Sc$_{2}$NCl$_{2}$ (R$\bar{3}$m) / r2SCAN+rVV10 / volume of the unit cell (hexagonal axes, 15 atoms) 255.5 Å³ / volume per atom 17.03 Å³